Lu4Pt3P4 (space group No. 215); r²SCAN+rVV10; cell volume (Z = 1): 224.5 Å³
Li2PaSe3 (space group Immm); r²SCAN+rVV10; unit cell volume: 274.7 Å³; number of atoms in the cell: 12
MgZn2S2Te (space group No. 44); GGA-PBEsol; unit cell volume (Z = 2): 277.8 Å³
ScMg3 (space group No. 221); GGA-PBE (remark: doubtful); cell volume: 91.74 Å³; number of formula units Z: 1; volume per atom: 22.93 Å³
wurtzite InP; GFN1-xTB (tight binding); unit cell volume (4 atoms): 106.8 Å³; volume per atom: 26.70 Å³
BaAg2InSn (space group No. 44); PET-OMat-S (machine-learned potential); unit cell volume (10 atoms): 281.6 Å³; volume per atom: 28.16 Å³
rocksalt ZnO (space group No. 225); GGA-PBEsol; cell volume V (8 atoms): 78.66 Å³
Ca3Si2B15 (space group No. 65); r²SCAN; volume of the conventional unit cell (80 atoms): 908.8 Å³